Q: What does r2SCAN meta-GGA give for LaCu2Si2 [I4/mmm]?
A: The rms displacement along one axis at 298 K (La) is 0.068 Å, the rms displacement along one axis at 298 K (Cu) is 0.091 Å and the rms displacement along one axis at 298 K (Si) is 0.076 Å.

Q: What does r2SCAN+rVV10 give for MgIn4GeSe8 [R3m]?
A: The reflectance (450 nm) is 30 %, the reflectance (550 nm) is 32 %, the reflectance (633 nm) is 30 % and the reflectance (650 nm) is 30 %.

Q: What does r2SCAN meta-GGA give for YAg2Al [Fm-3m]?
A: The permittivity at 633 nm (ε1) is 4.0 and the permittivity at 633 nm (ε2) is 19.

Q: What does HSE06 hybrid DFT give for TiNi2Al5 [P2/m] (remark: without LO-TO splitting)?
A: The highest zone-center phonon frequency is 439 cm⁻¹.